Simulation summary

With r2SCAN+U and HSE06, we obtain for TaMo2O8 [Cm] (remark: signs depend on the cell's orientation) a piezoelectric strain tensor component d31 of 3.8 pC/N, a piezoelectric strain tensor component d32 of -4.3 pC/N, a piezoelectric strain tensor component d33 of -11.1 pC/N and a piezoelectric strain tensor component d35 of 0.5 pC/N.

Calculations on GaAlTeS [P3m1] with r2SCAN+rVV10 and r2SCAN (remark: signs depend on the cell's orientation) yield a piezoelectric strain tensor component d15 of 3.7 pC/N, a piezoelectric strain tensor component d22 of 2.9 pC/N, a piezoelectric strain tensor component d31 of 0.2 pC/N and a piezoelectric strain tensor component d33 of -2.2 pC/N.

Calculations on GaGeAsS [P3m1] with r2SCAN+rVV10 and r2SCAN (remark: signs depend on the cell's orientation) yield a piezoelectric strain tensor component d15 of -0.4 pC/N, a piezoelectric strain tensor component d22 of 1.8 pC/N, a piezoelectric strain tensor component d31 of 0.9 pC/N and a piezoelectric strain tensor component d33 of -2.0 pC/N.

With r²SCAN, we obtain for RhNbO4 [I41md] (remark: signs depend on the cell's orientation) a piezoelectric strain tensor component d15 of -14.3 pC/N, a piezoelectric strain tensor component d31 of -0.4 pC/N and a piezoelectric strain tensor component d33 of 2.4 pC/N.

Calculations on Sc11Nb3O24 [P1] with r²SCAN (remark: signs depend on the cell's orientation) yield a piezoelectric strain tensor component d11 of -0.5 pC/N, a piezoelectric strain tensor component d12 of 0.3 pC/N, a piezoelectric strain tensor component d13 of 0.6 pC/N, a piezoelectric strain tensor component d14 of -4.6 pC/N, a piezoelectric strain tensor component d15 of -0.4 pC/N and a piezoelectric strain tensor component d16 of 1.9 pC/N.

With r²SCAN, we obtain for ScGa3N4 [Cm] (remark: signs depend on the cell's orientation) a piezoelectric strain tensor component d31 of -2.8 pC/N, a piezoelectric strain tensor component d32 of 1.2 pC/N, a piezoelectric strain tensor component d33 of 1.2 pC/N and a piezoelectric strain tensor component d35 of -1.2 pC/N.

Calculations on ordered AlAs0.5P0.5 [P-4m2] with r²SCAN (remark: signs depend on the cell's orientation) yield a piezoelectric strain tensor component d15 of -0.6 pC/N and a piezoelectric strain tensor component d31 of -0.3 pC/N.

Calculations on CoIn2SnO6 [R3] with r2SCAN+U and HSE06 (remark: signs depend on the cell's orientation) yield a piezoelectric strain tensor component d11 of -0.2 pC/N, a piezoelectric strain tensor component d14 of 2.3 pC/N, a piezoelectric strain tensor component d15 of 0.1 pC/N, a piezoelectric strain tensor component d22 of 0.7 pC/N, a piezoelectric strain tensor component d31 of 0.3 pC/N and a piezoelectric strain tensor component d33 of -4.5 pC/N.

With r²SCAN, we obtain for Hf2ZrPt4Sb4 [I-42m] (remark: signs depend on the cell's orientation) a piezoelectric strain tensor component d14 of 0.6 pC/N and a piezoelectric strain tensor component d36 of 1.0 pC/N.

Calculations on HgCd2Se3 [Cc] with r2SCAN+rVV10 and r2SCAN (remark: signs depend on the cell's orientation) yield a piezoelectric strain tensor component d31 of 3.6 pC/N, a piezoelectric strain tensor component d32 of 3.8 pC/N, a piezoelectric strain tensor component d33 of -7.4 pC/N and a piezoelectric strain tensor component d35 of -0.2 pC/N.

With r2SCAN+rVV10 and r2SCAN, we obtain for ZrS2 [P63mc] (remark: signs depend on the cell's orientation) a piezoelectric strain tensor component d15 of -9.9 pC/N, a piezoelectric strain tensor component d31 of 0.2 pC/N and a piezoelectric strain tensor component d33 of 0.2 pC/N.

Calculations on ordered Mg0.5Cd0.5Se [P-4m2] with r2SCAN+rVV10 and r2SCAN (remark: signs depend on the cell's orientation) yield a piezoelectric strain tensor component d15 of -9.8 pC/N and a piezoelectric strain tensor component d31 of -5.4 pC/N.